First-principles data

Q: What does r2SCAN+rVV10 give for Tl6PaCl12 (R-3)?
A: The magnetic moment per formula unit is 1.00 μB.

Q: What does r2SCAN+D4 give for PtGa2V2Te7 (P3m1) (remark: the magnetic order is undecided)?
A: The magnetic moment per formula unit is 4.37 μB.

Q: What does r2SCAN+D3 give for Na2(OH)2·H2O (Cm)?
A: The magnetic moment per formula unit is 0.00 μB.

Q: What does r²SCAN give for RuAs2 (Fm-3m)?
A: The magnetic moment per formula unit is 0.00 μB.